Within r²SCAN, dilute Zr on the Ti site (Zr(Ti)) in titanium nitride (TiN) (remark: with a chemical potential of -2.86 eV for the replaced atom) is found to have an E_sol relative to the pure solute element of -2.31 eV.

intermetallic NbAuAl (I4mm) was studied in r²SCAN, where its reflectance at 450 nm equals 57 %, its reflectance at 550 nm equals 51 %, its reflectance at 633 nm equals 55 % and its reflectance at 650 nm equals 56 %.

non-crystalline Ge20P10Se70 was studied in r2SCAN+rVV10 (remark: a learned potential made the glass; this method failed its lab check; its conductivities tend to be low), where its thermal conductivity (Allen-Feldman, 300 K) equals 0.144 W m-1 K-1 and its thermal diffusivity at 300 K equals 0.112 mm²/s.

The (010) surface of HfZr3Nb (P-1) (14.0 Å film) was studied in v2-sregTM, where its electronic DOS in a window of about ±0.2 eV centered on the Fermi energy equals 1.330 states/eV per atom.

Within HSE06, hafnium zirconium platinum antimonide (Hf3Zr3PtSb2) (P-62m) (+1% equibiaxial strain in (0001)) is found to have a calculated VBM–CBM gap of 0.00 eV.

Hole-type charge carriers in Cu2CdGeTe3Se (Cm) was studied in r2SCAN + SOC (remark: The undoped crystal's own electrons and holes change the coefficient by 10 μV/K or more up to 10¹⁹ per cm³ at 300 K, up to 10²⁰ at 600 K and up to 10²⁰ at 900 K, and the second set's often at heavier doping and lower temperature too. Those values, of which some even have their sign reversed, hang on the gap, and on giving electrons and holes the same relaxation time. r2SCAN usually makes a gap too narrow. HSE06 gives these bands a gap of 0.52 eV), where its S (900 K, doping 1e+18 cm⁻³) equals -36 μV K⁻¹, its S (900 K, doping 1e+19 cm⁻³) equals -8 μV K⁻¹, its S (900 K, doping 1e+20 cm⁻³) equals 161 μV K⁻¹ and its S (900 K, doping 1e+21 cm⁻³) equals 113 μV K⁻¹.

intermetallic Zr6SnBi2 (P-62m) was studied in r²SCAN, where its elastic tensor component C11 equals 172 GPa, its elastic tensor component C12 equals 93.8 GPa, its elastic tensor component C13 equals 73.8 GPa, its elastic tensor component C33 equals 152 GPa and its elastic tensor component C44 equals 50.5 GPa.

RhGeF6 (P-1) was studied in r²SCAN, where its elastic tensor component C45 equals 1.9 GPa, its elastic tensor component C46 equals 13.6 GPa and its elastic tensor component C56 equals 25.4 GPa.

Within r²SCAN, Sc8P3NSe4 (R-3m) is found to have a mean Bader basin volume V_Bader of Sc of 10.8 Å^3, a mean Bader basin volume V_Bader of P of 26.5 Å^3, a mean Bader basin volume V_Bader of N of 18.0 Å^3 and a mean Bader basin volume V_Bader of Se of 28.4 Å^3.

Within r2SCAN+U, BaMnFe3ScO8 (P3) is found to have a magnetic moment of 0.00 μB/atom.

niobium boride (Nb3B4) (Immm) (+1.5% shear, axes [010] and [001]) was studied in r2SCAN+SOC, where its electronic DOS in a window of about ±0.2 eV centered on the Fermi energy equals 0.285 states/eV per atom, its strain energy equals 1.760 meV atom⁻¹ and its shearing stress equals 3.593 GPa.

Within r²SCAN, bismuth zinc oxide (Bi2ZnO6) (P-31m) is found to have a per-atom electron population of the occupied Bi(6s) states of 1.0, an occupied Bi 6s band center relative to the valence band maximum of -8.87 eV, a per-atom electron population of the occupied Bi(6p) states of 1.1, an occupied Bi 6p band center relative to the valence band maximum of -3.87 eV, a per-atom electron population of the occupied Zn(3d) states of 9.9 and an occupied Zn 3d band center relative to the valence band maximum of -4.19 eV.